Calculated properties

crystal	space group	method	remark	result
Ba6Ni5O15	R32	TASK	-	total spin moment 2.00 μB per formula unit
Sr<sub>3</sub>WO<sub>6</sub> (tristrontium tungstate)	#9	DFT-r2SCAN	-	magnetic moment 0.00 μB per formula unit
MnFePdCo	P4mm	DFT-PBEsol	another spin order may be lower	total magnetic moment 8.45 μB per formula unit
BeY<sub>2</sub>Si<sub>3</sub>	#191	DFT-r2SCAN	-	net magnetic moment 0.00 μB/formula unit
Al<sub>2</sub>Fe<sub>2</sub>Sb<sub>2</sub>O<sub>9</sub>	#55	r2SCAN+U	-	magnetic moment per formula unit 0.00 μB
Ag<sub>2</sub>SiS<sub>3</sub>	#36	r2SCAN+rVV10	-	magnetic moment 0.00 μB per formula unit
SnHfCo<sub>2</sub>O<sub>6</sub>	#73	r2SCAN+U+rVV10	-	net moment per formula unit 0.00 μB
FeMnBiSr<sub>3</sub>Sb<sub>2</sub>O<sub>12</sub>	#9	DFT-r2SCAN	-	net magnetic moment 0.00 μB/formula unit
Ruddlesden–Popper Sr3V2O7	I4/mmm	r2SCAN+U	-	net moment 0.00 μB/formula unit
CoNiSi	F-43m	DFT-PBE	another spin order may be lower	magnetic moment per formula unit 1.50 μB
iron vanadate-II	-	DFT-r2SCAN	not the ground state	magnetic moment per formula unit 5.00 μB
FePO<sub>4</sub> (iron phosphate)	#63	DFT-PBEsol	other calculations of this phase find no net moment	net magnetic moment 4.92 μB/formula unit